DFT results

rhombohedral NiAgPt₅ (R3m) by DFT (r2SCAN) (remark: another spin order may be lower) → total magnetic moment per formula unit 1.38 μB
monoclinic EuSrO₂ (P2/m) by DFT (r2SCAN) (remark: another spin order may be lower) → total magnetic moment per formula unit 6.99 μB
triclinic NaVOH₃ (P-1) by DFT (r2SCAN) (remark: not the ground state) → total magnetic moment per formula unit 1.00 μB
ilmenite-type MnGeO3 (R-3) by DFT (r2SCAN) → total magnetic moment per formula unit 0.00 μB
trigonal NaCuNb₂S₄ (P3m1) by DFT (r2SCAN) → total magnetic moment per formula unit 0.00 μB
monoclinic Fe₅Pt₄Pd (P2/m) by hybrid DFT (HSE06) (remark: another spin order may be lower) → total magnetic moment per formula unit 18.07 μB
monoclinic Pd₇Au₅ (C2/m) by OFR2 → total magnetic moment per formula unit 0.00 μB
monoclinic Fe₃Pd₈ (C2/m) by DFT (r2SCAN) → total magnetic moment per formula unit 12.24 μB